Compound & Symmetry & Method & Result \\
\hline
InGa$_{3}$NAs$_{3}$ & Pm, #6 & PBEsol & volume of the conventional unit cell (8 atoms) 163.8 Å³ \\
K$_{2}$BaS$_{2}$ & I4/mmm, #139 & PET-OMat-S (machine-learned potential) & volume of the conventional unit cell (10 atoms) 308.1 Å³ \\